Computed values

Crystal, Space group, Case, Functional, Remark, Work function [eV], experiment
trigonal V6C2N (0001) surface, P-31m, terminated by 3 V over 2 C, DFT (r2SCAN), -, 4.76, -
Co2MnGe, Fm-3m, (210) surface, RPBE, -, 4.14, -
hexagonal Th7Ir3 (10-10) surface, P6_3mc, terminated by Th over 2 Th, DFT (r2SCAN), -, 2.92, -
trigonal Co5Pd3 (11-20) surface, P3m1, 5.2 Å film, hybrid DFT (HSE06), "doubtful: the run may have ended in a false, metastable or unconverged electronic or spin state", 4.47, -
C15 YFe2, Fd-3m, "(100) surface, ending in half a plane of Y over 2 Fe", DFT (r2SCAN), -, 3.15, -
orthorhombic Rh2SnAs (120) surface, Pmn2_1, -, DFT (r2SCAN), -, 4.84, -
hexagonal Mn3Co2As5 (10-10) surface, P6_3/mmc, -, DFT (r2SCAN), -, 4.98, -
trigonal Ni2Ag2In5Bi (11-20) surface, P3m1, 9.0 Å film, optPBE-vdW, -, 4.21, -
cubic Co (110) surface, Fm-3m, -, DFT (r2SCAN), -, 4.55, "Co (fcc, Fm-3m): work function 5 eV"
tetragonal Sc2ZrTaOs4 (001) surface, P4/mmm, -, DFT (r2SCAN), -, 2.75, -
Yb2Ru2O7, Fd-3m, "(110) surface, ending in half a plane of O over YbRuO3", DFT (r2SCAN), -, 5.68, -
hexagonal Mg3PdAl3Ge2 (10-10) surface, P-62m, 17.5 Å film, MS-PBEl, -, 3.79, -
tetragonal TcMn2Os (221) surface, P4/mmm, -, DFT (r2SCAN), -, 4.22, -
rhombohedral PdGaAl (10-11) surface, R-3m, -, DFT (r2SCAN), -, 4.18, -
tetragonal Sr2AgCuO4 (110) surface, P4/mmm, terminated by O over 2 Sr, DFT (r2SCAN), -, 2.77, -
monoclinic AgGeSeS2, C2/m, "ultrathin sheet, 1 layer", DFT-LDA, -, 5.34, -
tetragonal Hf2Ni (111) surface, I4/mcm, no spin, DFT (r2SCAN), -, 3.81, -
HfTa6Mo2, C2/m, "(001) surface, 9.4 Å film", DFT (PBEsol), -, 3.85, -
hexagonal ThTc3B2 (11-22) surface, P6/mmm, -, DFT (r2SCAN), -, 3.75, -
PrCu3Ru4O12, Im-3, "(100) surface, ending in Cu (out of PrCu3O4) over 2 O", DFT (r2SCAN), -, 4.32, -
Pt3AgZn2, P4/mmm, "(100) surface, ending in half a plane of Pt over AgZn2", DFT (r2SCAN), -, 4.56, -
tetragonal Ta4BeAl (100) surface, P4/mcc, -, DFT (r2SCAN), -, 4.34, -
Y3ZrO6, R-3, "(21-34) surface, ending in Y over YO2, Y and Zr2O8", DFT (r2SCAN), -, 2.78, -
Na6ZnSn2, C2/m, "(31-1) surface, ending in Sn over Na", DFT (r2SCAN), -, 3.24, -